First-principles data

With r2SCAN+rVV10 and HSE06, we obtain for Cs<sub>2</sub>RhOCl<sub>5</sub> in Cmcm a static dielectric constant of 6.